formula & space group & theory & result \\
\hline
Ni2HfSb & P63/mmc & r2SCAN & ħΩ_p 3.4 eV; root mean square electron velocity on the Fermi surface 0.31 ×10⁶ m/s; N_↑(E$_F$) + N_↓(E$_F$) 0.70 per eV per atom; EPC constant λ 0.48; λ$_{tr}$ 0.52; median phonon energy weighted by α_tr²F(ω)/ω 13 meV \\
LaNi2Al5 & Immm & r2SCAN & plasma frequency along the a axis 5.3 eV; ħω_p,b 4.4 eV; c-axis plasma frequency 4.9 eV \\